DFT results

1. MgCu5 in P-62m, no. 189: HSE06 unit cell volume 78.22 Å³, number of atoms in the cell 6, volume per atom 13.04 Å³